DFT results

| Compound | Space group | Theory | Unit cell volume (hexagonal axes) [Å³] | Number of atoms in the cell | Volume per atom [Å³] |
|---|---|---|---|---|---|
| rhombohedral Pd₄GeSe₈ | R3̄m | r²SCAN | 865.8 | 39 | 22.20 |